First-principles data

hexagonal Mo2CrN [P63/mmc] was studied in DFT (LDA), where its N(E) within ~0.2 eV of E_F equals 1.208 states/eV per atom and its largest on-site spin moment equals 0.001 μ_B.
Within DFT-r2SCAN, orthorhombic Th2Co2In [Cmmm] is found to have a shear modulus of 35 GPa and a Young's modulus of elasticity of 95 GPa.
Within r2SCAN+rVV10, monoclinic Ag2CuAl2V3O12 [C2/c] is found to have a ΔH_f of -2.25 eV atom⁻¹.
trigonal NiCo2Pd [P3m1] was studied in HSEsol, where its N(E) within ~0.2 eV of E_F equals 0.505 states/eV per atom, its degree of spin polarisation around E_F equals -56.26 % and its largest on-site spin moment equals 2.046 μ_B.
tetragonal CoNi2Ge [P4/mmm] was studied in MS-B86bl, where its magnetic moment per atom equals 0.29 Bohr magnetons per atom.
Within DFT-HSE06, monoclinic SrCr2O4 [P21/m] is found to have a max abs(m) in Cr atomic spheres of 2.46 μ_B.
Within DFT-HSE06, rhombohedral CePaC2 [R-3m] (remark: the magnetic order is undecided) is found to have a magnetic moment per atom of 0.25 Bohr magnetons per atom.
A V(Ge) center in chalcopyrite-type zinc germanium phosphide was studied in DFT-HSE06 (remark: further charges may be stable), where its transition level ε(2+/+) measured from the VBM equals 0.26 eV, its transition level ε(2+/+) measured down from the CBM equals 1.63 eV, its transition level ε(+/0) measured from the VBM equals 0.33 eV, its transition level ε(+/0) measured down from the CBM equals 1.56 eV, its transition level ε(0/2−) measured from the VBM equals 1.72 eV and its transition level ε(0/2−) measured down from the CBM equals 0.17 eV.
Within DFT-r2SCAN, Ti8CoGa2 [Immm] is found to have a computed bandgap energy of 0.00 eV.
Within r2SCAN+D3(BJ), RbNa2H3 [Immm] is found to have a V/N of 17.8 A^3/atom.
monoclinic C5H5CuIN3O [C2/c] was studied in r2SCAN+rVV10 shifted to the HSE06 gap, where its computed energy difference ΔE (absorption onset minus band gap) equals 0.11 eV, its direct contribution to the absorption coefficient at 589 nm equals 2.8 per μm and its theoretical maximum power conversion efficiency of a 0.5 μm thick solar cell from direct absorption equals 25.8 %.
Ba2Mg3F10 [C2/m] was studied in r2SCAN, of the electrons alone, at long wavelengths, where its optical birefringence equals 0.012 and its refr. index equals 1.496.
Within r2SCAN+rVV10, RhSiTe3 [R-3] (at 300 K) is found to have a frequency at 50% cumulative lattice thermal conductivity of 41 cm⁻¹ and a frequency at 90% cumulative lattice thermal conductivity of 80 cm⁻¹.
Within DFT-r2SCAN, shortite Na2Ca2(CO3)3 is found to have an ε(0) of 7.0.
Within TM, a Hf(Zr)^× center in monoclinic Y2HfZrN4 [P2/m] (supercell of 64 atoms) (remark: doubtful) is found to have a N(E) within ~0.4 eV of E_F of 0.266 states/eV per atom.
Within DFT-r2SCAN, orthorhombic Y2NiS [Cmcm] is found to have an yttrium 4d density of states at the Fermi energy per eV per yttrium atom of 0.77, a nickel 3d density of states at the Fermi energy per eV per nickel atom of 0.56 and a sulfur 3p density of states at the Fermi energy per eV per sulfur atom of 0.065.